At the r2SCAN level, a C interstitial (C_{i}) in rhombohedral Sc3Zr5N8 in R-3m, #166 shows a total magnetic moment of the cell with one extra C atom relative to the pristine cell of 0.00 Bohr magnetons.